First-principles data

crystal & symmetry & system & method & remark & result \\
\hline
CaMg3(CO3)4 & R32 & Li on Ca's site & r2SCAN with HSE06 band edges & further charges may be stable & (0/1-) acceptor level above the valence band 1.78 eV; (0/1-) acceptor level below the conduction band 5.26 eV \\
Li$_2$GeO$_3$ & Cmc2$_1$ & oxygen self-interstitial (O$_{\mathrm{i}}$) & r2SCAN with HSE06 band edges & - & (2+/1+) double donor level above the valence band 0.36 eV; (2+/1+) double donor level below the conduction band 5.31 eV; (1+/0) donor level above the valence band 1.19 eV; (1+/0) donor level below the conduction band 4.48 eV; (0/1-) acceptor level above the valence band 3.23 eV; (0/1-) acceptor level below the conduction band 2.44 eV \\
Mg2GeSiN4 & Pmn21 & P on Si's site & DD-RSH-CAM & - & (1+/1-) transition level above the valence band 4.16 eV; (1+/1-) transition level below the conduction band 0.65 eV \\
HfZrO$_4$ (hafnium zirconium oxide) & Pc & pair made of substitutional fluorine on the oxygen site and an oxygen self-interstitial (F$_{\mathrm{O}}$–O$_{\mathrm{i}}$), an ordered alloy & DFT (r2SCAN) & the host may rearrange around F_O–O_i(+1); F_O–O_i(-1) has rearranged away from the named sites & (1+/1-) transition level above the valence band 1.06 eV \\
double perovskite Ba$_2$MgWO$_6$ & - & substitutional lanthanum on the barium site (La$_{\mathrm{Ba}}$) & hybrid DFT (HSE06) & further charges may be stable & (1+/0) donor level above the valence band 3.87 eV; (1+/0) donor level below the conduction band 0.44 eV \\
parascandolaite (KMgF$_3$) & - & substitutional lithium on the magnesium site (Li$_{\mathrm{Mg}}$) & DD-RSH-CAM & further charges may be stable & (0/1-) acceptor level above the valence band 4.01 eV; (0/1-) acceptor level below the conduction band 10.02 eV \\
Bi2PdZrO6 & C2 & interstitial O & r2SCAN with HSE06 band edges & further charges may be stable & (1-/2-) double acceptor level above the valence band 0.67 eV; (1-/2-) double acceptor level below the conduction band 1.95 eV \\
Sr$_2$TaN$_3$ (strontium tantalum nitride) & C2/c & substitutional oxygen on the nitrogen site (O$_{\mathrm{N}}$), site 8f at 0.17 0.34 0.37 & hybrid DFT (HSE06) & - & (1+/0) donor level above the valence band 2.86 eV; (1+/0) donor level below the conduction band 0.65 eV; (0/1-) acceptor level above the valence band 3.16 eV; (0/1-) acceptor level below the conduction band 0.35 eV \\
parawollastonite (CaSiO$_3$) & - & substitutional nitrogen on the oxygen site (N$_{\mathrm{O}}$), site 4e at 0.27 0.12 0.39 & r2SCAN with HSE06 band edges & - & (1+/0) donor level above the valence band 1.23 eV; (1+/0) donor level below the conduction band 5.47 eV; (0/1-) acceptor level above the valence band 2.88 eV; (0/1-) acceptor level below the conduction band 3.82 eV \\
Ag$_2$InGaO$_4$ (silver indium gallium oxide) & P$\bar{3}$m1 & substitutional strontium on the silver site (Sr$_{\mathrm{Ag}}$) & hybrid DFT (HSE06) & - & (1+/0) donor level above the valence band 1.70 eV; (1+/0) donor level below the conduction band 0.05 eV \\
BeSiP$_2$ & I$\bar{4}$2d & silicon monovacancy (V$_{\mathrm{Si}}$) & r2SCAN with HSE06 band edges & further charges may be stable & (2+/1+) double donor level above the valence band 0.35 eV; (2+/1+) double donor level below the conduction band 1.53 eV; (1+/0) donor level above the valence band 0.93 eV; (1+/0) donor level below the conduction band 0.94 eV \\
Zn$_4$P$_6$N$_{12}$S & I$\bar{4}$3m & nitrogen-on-zinc antisite defect (N$_{\mathrm{Zn}}$) & hybrid DFT (HSE06) & - & (2+/1+) double donor level above the valence band 1.47 eV; (2+/1+) double donor level below the conduction band 4.35 eV; (1+/0) donor level above the valence band 1.80 eV; (1+/0) donor level below the conduction band 4.03 eV \\
ZrF$_4$ (zirconium fluoride) & P2$_1$/c & substitutional oxygen on the fluorine site (O$_{\mathrm{F}}$), site 4e at 0.01 0.04 0.71 & DD-RSH-CAM & - & (2+/1+) double donor level above the valence band 3.20 eV; (2+/1+) double donor level below the conduction band 7.99 eV; (1+/0) donor level above the valence band 3.87 eV; (1+/0) donor level below the conduction band 7.32 eV; (0/1-) acceptor level above the valence band 6.29 eV; (0/1-) acceptor level below the conduction band 4.89 eV \\
AgZnGaTe$_3$ (silver zinc gallium telluride) & Cm & substitutional aluminum on the zinc site (Al$_{\mathrm{Zn}}$) & hybrid DFT (HSE06) & - & (1+/0) donor level above the valence band 0.96 eV; (1+/0) donor level below the conduction band 0.01 eV \\
Te$_{33.33}$O$_{66.67}$ glass (at.%) & - & substitutional tantalum on the tellurium site (Ta$_{\mathrm{Te}}$), mean over sites & DFT (r2SCAN) & the same calculation in HSE06 failed its lab check; a learned potential made the glass & (1+/0) donor level above the valence band 2.15 eV; (0/1-) acceptor level above the valence band 1.79 eV; (1+/1-) transition level above the valence band 1.97 eV \\
NaTa$_3$O$_8$ (sodium tantalum oxide) & Ibam & sodium self-interstitial (Na$_{\mathrm{i}}$) & DD-RSH-CAM & - & (1+/0) donor level above the valence band 5.21 eV; (1+/0) donor level below the conduction band 0.01 eV \\
cubic Sc$_2$O$_3$ & Ia$\bar{3}$ & pair made of an oxygen monovacancy and a scandium monovacancy (V$_{\mathrm{O}}$–V$_{\mathrm{Sc}}$) & DFT (r2SCAN) & the host may rearrange around v_O–v_Sc(+2) & (2+/1-) transition level above the valence band 0.58 eV \\
Lu$_2$Ge$_2$O$_7$ & P$\bar{1}$ & germanium self-interstitial (Ge$_{\mathrm{i}}$) & DD-RSH-CAM & - & (4+/2+) transition level above the valence band 3.75 eV; (4+/2+) transition level below the conduction band 3.17 eV; (2+/0) transition level above the valence band 4.63 eV; (2+/0) transition level below the conduction band 2.28 eV; (0/2-) transition level above the valence band 5.93 eV; (0/2-) transition level below the conduction band 0.98 eV \\
chalcopyrite AgInSe$_2$ & I$\bar{4}$2d & substitutional magnesium on the indium site (Mg$_{\mathrm{In}}$) & r2SCAN+rVV10 with HSE06 band edges & - & (0/1-) acceptor level above the valence band 0.05 eV; (0/1-) acceptor level below the conduction band 0.88 eV \\
UO2Cl2 & Pnma & O vacancy, site 4c at 0.3 0.25 0.94 & DD-RSH-CAM & further charges may be stable & (1+/0) donor level above the valence band 1.65 eV; (1+/0) donor level below the conduction band 3.73 eV \\
PtTeSe$_4$ & C2/m & hydrogen interstitial (H$_{\mathrm{i}}$) & r2SCAN+rVV10 with HSE06 band edges & further charges may be stable & (1+/1-) transition level above the valence band 0.03 eV; (1+/1-) transition level below the conduction band 0.39 eV \\
ScNbO4 & Pnc2 & interstitial Sc & r2SCAN with HSE06 band edges & further charges may be stable & (3+/2+) triple donor level above the valence band 3.81 eV; (3+/2+) triple donor level below the conduction band 1.11 eV \\
Zr$_2$N$_2$Se & P6$_3$/mmc & substitutional fluorine on the selenium site (F$_{\mathrm{Se}}$) & DD-RSH-CAM & - & (1+/0) donor level above the valence band 1.19 eV; (1+/0) donor level below the conduction band 0.01 eV \\
C$_{12}$H$_{12}$CdCl$_2$N$_2$O$_2$ & P$\bar{1}$ & hydrogen monovacancy (V$_{\mathrm{H}}$), site 2i at 0.08 0.91 0.7 & r2SCAN+rVV10 with HSE06 band edges & - & (1+/0) donor level above the valence band 2.09 eV; (1+/0) donor level below the conduction band 1.55 eV; (0/1-) acceptor level above the valence band 2.71 eV; (0/1-) acceptor level below the conduction band 0.93 eV \\